DFT results

Calculations on a F antisite on the O site (FO) in Y(SeO<sub>3</sub>)F (space group No. 11) (atomic position 2e: 0.08, 0.25, 0.48) with r²SCAN with HSE06 band edges yield an unpaired-spin count for q = +1 of 0.00, an unpaired-spin count for q = 0 of 1 and an unpaired-spin count for q = -1 of 0.00.
With r²SCAN+rVV10 with HSE06 band edges, we obtain for Li incorporated on the Zn sublattice (LiZn) in CsTmZnSe<sub>3</sub> (space group No. 63) (remark: further charges may be stable) an unpaired-spin count for q = 0 of 1 and an unpaired-spin count for q = -1 of 0.00.
With r²SCAN+rVV10 with HSE06 band edges, we obtain for interstitial Au (Au<sub>i</sub>) in AuPS<sub>4</sub> (space group No. 2) (remark: further charges may be stable) an unpaired-spin count for q = +1 of 0.00 and an unpaired-spin count for q = 0 of 1.
With r²SCAN with HSE06 band edges, we obtain for a Ga vacancy (VGa) in alpha-Ga<sub>4</sub>GeO<sub>8</sub> (Wyckoff site 4i, x = 0.46, y = 0, z = 0.28) an unpaired-spin count for q = -2 of 1 and an unpaired-spin count for q = -3 of 0.00.
Calculations on a Fe vacancy (VFe) in iron trialuminide (space group No. 136) with r²SCAN with HSE06 band edges yield an unpaired-spin count for q = 0 of 0.00 and an unpaired-spin count for q = -1 of 1.
Calculations on O on F's site in BaGaF5 (space group P212121) (site 4a at 0.02 0.86 0.0) with r²SCAN with HSE06 band edges yield an unpaired-spin count for q = +3 of 0.00, an unpaired-spin count for q = +2 of 1, an unpaired-spin count for q = 0 of 1 and an unpaired-spin count for q = -1 of 0.00.
With r²SCAN with HSE06 band edges, we obtain for Al incorporated on the Zr sublattice (AlZr) in zirconium(IV) fluoride (space group No. 14) (remark: further charges may be stable) an unpaired-spin count for q = 0 of 1 and an unpaired-spin count for q = -1 of 0.00.
With r²SCAN+rVV10 with HSE06 band edges, we obtain for Cl on O's site in C7H14N2O4 (space group P-1) (site 2i at 0.37 0.53 0.31) an unpaired-spin count for q = +1 of 0.00, an unpaired-spin count for q = 0 of 1 and an unpaired-spin count for q = -1 of 0.00.
Calculations on an Al vacancy (VAl) in Cu<sub>3</sub>GaAl<sub>2</sub>Se<sub>6</sub> (space group No. 5) (2a site at (0, 0.5, 0)) with r²SCAN with HSE06 band edges (remark: further charges may be stable) yield an unpaired-spin count for q = -2 of 1 and an unpaired-spin count for q = -3 of 0.00.
With r²SCAN+rVV10 with HSE06 band edges, we obtain for a Te vacancy (VTe) in Ba<sub>2</sub>OTe (space group No. 129) an unpaired-spin count for q = +2 of 0.00, an unpaired-spin count for q = +1 of 1 and an unpaired-spin count for q = 0 of 0.00.
Calculations on interstitial Se in LiInSe2 (space group Pna21) with r²SCAN+rVV10 with HSE06 band edges yield an unpaired-spin count for q = +2 of 0.00, an unpaired-spin count for q = +1 of 1, an unpaired-spin count for q = 0 of 0.00 and an unpaired-spin count for q = -2 of 0.00.
Calculations on Bi on Ga's site in Ca2BiGaO6 (space group P21/c) with r²SCAN with HSE06 band edges (remark: further charges may be stable) yield an unpaired-spin count for q = +2 of 0.00, an unpaired-spin count for q = +1 of 1 and an unpaired-spin count for q = 0 of 0.00.
With r²SCAN with HSE06 band edges, we obtain for Cl incorporated on the O sublattice (ClO) in perovskite yttrium orthoscandate (Wyckoff 4c, x = 0.44, y = 0.25, z = 0.63) (remark: further charges may be stable) an unpaired-spin count for q = +1 of 0.00 and an unpaired-spin count for q = 0 of 1.
Calculations on Se incorporated on the P sublattice (SeP) in Cu<sub>4</sub>SiP<sub>8</sub> (space group No. 88) (16f (0.09, 0.14, 0.37)) with r²SCAN with HSE06 band edges yield an unpaired-spin count for q = +1 of 0.00, an unpaired-spin count for q = 0 of 1 and an unpaired-spin count for q = -1 of 0.00.
Calculations on a Pd antisite on the Ta site (PdTa) in Ta<sub>2</sub>PdS<sub>6</sub> (space group No. 12) with r²SCAN+rVV10 with HSE06 band edges yield an unpaired-spin count for q = 0 of 1 and an unpaired-spin count for q = -1 of 0.00.
Calculations on a Hg vacancy (VHg) in Mg<sub>4</sub>HgS<sub>5</sub> (space group No. 160) with r²SCAN with HSE06 band edges (remark: further charges may be stable) yield an unpaired-spin count for q = +2 of 0.00, an unpaired-spin count for q = 0 of 0.00, an unpaired-spin count for q = -1 of 1 and an unpaired-spin count for q = -2 of 0.00.